Calculated properties

Within DFT-r2SCAN, Mg9AgIn2 (P4/mmm) is found to have a reflectivity for light of wavelength 450 nm of 82 %, a reflectivity for light of wavelength 550 nm of 84 %, a reflectivity for light of wavelength 633 nm of 87 % and a reflectivity for light of wavelength 650 nm of 87 %. Within DFT-r2SCAN, Au3 In1 La2 Zn4 (P-4m2, #115) is found to have a reflectivity for light of wavelength 450 nm of 47 %, a reflectivity for light of wavelength 550 nm of 56 %, a reflectivity for light of wavelength 633 nm of 62 % and a reflectivity for light of wavelength 650 nm of 63 %. P1 Pd12 Y4 (Im-3m, #229) was studied in DFT-r2SCAN, where its reflectivity for light of wavelength 450 nm equals 54 %, its reflectivity for light of wavelength 550 nm equals 53 %, its reflectivity for light of wavelength 633 nm equals 50 % and its reflectivity for light of wavelength 650 nm equals 50 %. P2 Pu1 Zn2 (P-3m1, #164) was studied in DFT-r2SCAN, where its reflectivity for light of wavelength 450 nm equals 40 %, its reflectivity for light of wavelength 550 nm equals 36 %, its reflectivity for light of wavelength 633 nm equals 32 % and its reflectivity for light of wavelength 650 nm equals 31 %. Within DFT-r2SCAN, L21 Pd2ZrSn is found to have a reflectivity for light of wavelength 450 nm of 42 %, a reflectivity for light of wavelength 550 nm of 42 %, a reflectivity for light of wavelength 633 nm of 44 % and a reflectivity for light of wavelength 650 nm of 44 %. Within DFT-r2SCAN, C14 ZrFe2 (P63/mmc) is found to have a reflectivity for light of wavelength 450 nm of 53 %, a reflectivity for light of wavelength 550 nm of 61 %, a reflectivity for light of wavelength 633 nm of 60 % and a reflectivity for light of wavelength 650 nm of 60 %. Ag1 Ba1 In1 Sn2 (I-4m2, #119) was studied in DFT-r2SCAN, where its reflectivity for light of wavelength 450 nm equals 55 %, its reflectivity for light of wavelength 550 nm equals 57 %, its reflectivity for light of wavelength 633 nm equals 57 % and its reflectivity for light of wavelength 650 nm equals 55 %. Ti2TaNb (Cmcm) was studied in DFT-r2SCAN, where its reflectivity for light of wavelength 450 nm equals 47 %, its reflectivity for light of wavelength 550 nm equals 48 %, its reflectivity for light of wavelength 633 nm equals 55 % and its reflectivity for light of wavelength 650 nm equals 57 %. Pd1 Sc2 Zn1 (P4/mmm, #123) was studied in DFT-r2SCAN, where its reflectivity for light of wavelength 450 nm equals 37 %, its reflectivity for light of wavelength 550 nm equals 43 %, its reflectivity for light of wavelength 633 nm equals 51 % and its reflectivity for light of wavelength 650 nm equals 53 %. Within DFT-r2SCAN, B12 La1 Mg1 (P4/mmm, #123) is found to have a reflectivity for light of wavelength 450 nm of 35 %, a reflectivity for light of wavelength 550 nm of 28 %, a reflectivity for light of wavelength 633 nm of 21 % and a reflectivity for light of wavelength 650 nm of 19 %. Within DFT-r2SCAN, Ag3 In1 Sr2 (Cm, #8) is found to have a reflectivity for light of wavelength 450 nm of 59 %, a reflectivity for light of wavelength 550 nm of 66 %, a reflectivity for light of wavelength 633 nm of 62 % and a reflectivity for light of wavelength 650 nm of 62 %. La1 Mg2 Y1 (P4/mmm, #123) was studied in DFT-r2SCAN, where its reflectivity for light of wavelength 450 nm equals 57 %, its reflectivity for light of wavelength 550 nm equals 58 %, its reflectivity for light of wavelength 633 nm equals 60 % and its reflectivity for light of wavelength 650 nm equals 60 %. Within DFT-r2SCAN, Ca2Au6Zn3 (R-3c) is found to have a reflectivity for light of wavelength 450 nm of 66 %, a reflectivity for light of wavelength 550 nm of 68 %, a reflectivity for light of wavelength 633 nm of 66 % and a reflectivity for light of wavelength 650 nm of 66 %. Within DFT-r2SCAN, Cr1 Ni1 V2 (P4/mmm, #123) is found to have a reflectivity for light of wavelength 450 nm of 58 %, a reflectivity for light of wavelength 550 nm of 53 %, a reflectivity for light of wavelength 633 nm of 52 % and a reflectivity for light of wavelength 650 nm of 52 %. Ti3ON3 (I-43m) was studied in DFT-r2SCAN, where its reflectivity for light of wavelength 450 nm equals 35 %, its reflectivity for light of wavelength 550 nm equals 31 %, its reflectivity for light of wavelength 633 nm equals 22 % and its reflectivity for light of wavelength 650 nm equals 21 %. Within DFT-r2SCAN, Al1 B4 Sc3 (Pmmm, #47) is found to have a reflectivity for light of wavelength 450 nm of 41 %, a reflectivity for light of wavelength 550 nm of 42 %, a reflectivity for light of wavelength 633 nm of 42 % and a reflectivity for light of wavelength 650 nm of 42 %. Au6 Ga1 Sn2 (C2/m, #12) was studied in DFT-r2SCAN, where its reflectivity for light of wavelength 450 nm equals 66 %, its reflectivity for light of wavelength 550 nm equals 68 %, its reflectivity for light of wavelength 633 nm equals 70 % and its reflectivity for light of wavelength 650 nm equals 70 %. Ir1 Ni1 Sc3 (Pmmn, #59) was studied in DFT-r2SCAN, where its reflectivity for light of wavelength 450 nm equals 46 %, its reflectivity for light of wavelength 550 nm equals 51 %, its reflectivity for light of wavelength 633 nm equals 51 % and its reflectivity for light of wavelength 650 nm equals 51 %. Ag1 Ga1 Y2 (Fm-3m, #225) was studied in DFT-r2SCAN, where its reflectivity for light of wavelength 450 nm equals 48 %, its reflectivity for light of wavelength 550 nm equals 45 %, its reflectivity for light of wavelength 633 nm equals 53 % and its reflectivity for light of wavelength 650 nm equals 54 %. Within DFT-r2SCAN, Au3 Cu4 Ga2 (C2/m, #12) is found to have a reflectivity for light of wavelength 450 nm of 54 %, a reflectivity for light of wavelength 550 nm of 63 %, a reflectivity for light of wavelength 633 nm of 74 % and a reflectivity for light of wavelength 650 nm of 75 %. Au3 Bi4 O12 (Im-3, #204) was studied in DFT-r2SCAN, where its reflectivity for light of wavelength 450 nm equals 20 %, its reflectivity for light of wavelength 550 nm equals 32 %, its reflectivity for light of wavelength 633 nm equals 22 % and its reflectivity for light of wavelength 650 nm equals 20 %. Ag8 Ca1 Ga4 (I4/mmm, #139) was studied in DFT-r2SCAN, where its reflectivity for light of wavelength 450 nm equals 70 %, its reflectivity for light of wavelength 550 nm equals 74 %, its reflectivity for light of wavelength 633 nm equals 74 % and its reflectivity for light of wavelength 650 nm equals 73 %. Ag1 La1 Mg1 (P-62m, #189) was studied in DFT-r2SCAN, where its reflectivity for light of wavelength 450 nm equals 55 %, its reflectivity for light of wavelength 550 nm equals 61 %, its reflectivity for light of wavelength 633 nm equals 64 % and its reflectivity for light of wavelength 650 nm equals 65 %. Au3 Ca1 Ga2 (P6_3/mmc, #194) was studied in DFT-r2SCAN, where its reflectivity for light of wavelength 450 nm equals 66 %, its reflectivity for light of wavelength 550 nm equals 69 %, its reflectivity for light of wavelength 633 nm equals 68 % and its reflectivity for light of wavelength 650 nm equals 67 %. Au1 Sn1 Te3 Y1 (Cmcm, #63) was studied in r²SCAN+rVV10, where its reflectivity for light of wavelength 450 nm equals 55 %, its reflectivity for light of wavelength 550 nm equals 52 %, its reflectivity for light of wavelength 633 nm equals 49 % and its reflectivity for light of wavelength 650 nm equals 49 %. Ni1 Pt1 Ta1 (Ama2, #40) was studied in DFT-r2SCAN, where its reflectivity for light of wavelength 450 nm equals 55 %, its reflectivity for light of wavelength 550 nm equals 52 %, its reflectivity for light of wavelength 633 nm equals 50 % and its reflectivity for light of wavelength 650 nm equals 49 %. Cr1 V2 W1 (F-43m, #216) was studied in DFT-r2SCAN, where its reflectivity for light of wavelength 450 nm equals 55 %, its reflectivity for light of wavelength 550 nm equals 59 %, its reflectivity for light of wavelength 633 nm equals 60 % and its reflectivity for light of wavelength 650 nm equals 60 %. Within DFT-r2SCAN, NdFe4P12 (Im-3) is found to have a reflectivity for light of wavelength 450 nm of 46 %, a reflectivity for light of wavelength 550 nm of 46 %, a reflectivity for light of wavelength 633 nm of 48 % and a reflectivity for light of wavelength 650 nm of 48 %. Ca2Pd5Cu5 (Pmmm) was studied in DFT-r2SCAN, where its reflectivity for light of wavelength 450 nm equals 51 %, its reflectivity for light of wavelength 550 nm equals 52 %, its reflectivity for light of wavelength 633 nm equals 58 % and its reflectivity for light of wavelength 650 nm equals 58 %. MgNi3In2 (Cmmm) was studied in DFT-r2SCAN, where its reflectivity for light of wavelength 450 nm equals 35 %, its reflectivity for light of wavelength 550 nm equals 40 %, its reflectivity for light of wavelength 633 nm equals 45 % and its reflectivity for light of wavelength 650 nm equals 47 %. F4 Mg1 Yb1 (C2/c, #15) was studied in DFT-r2SCAN, where its reflectivity for light of wavelength 450 nm equals 6 %, its reflectivity for light of wavelength 550 nm equals 6 %, its reflectivity for light of wavelength 633 nm equals 6 % and its reflectivity for light of wavelength 650 nm equals 6 %. Sr2Pd6GaP (R-3m) was studied in DFT-r2SCAN, where its reflectivity for light of wavelength 450 nm equals 49 %, its reflectivity for light of wavelength 550 nm equals 49 %, its reflectivity for light of wavelength 633 nm equals 50 % and its reflectivity for light of wavelength 650 nm equals 50 %.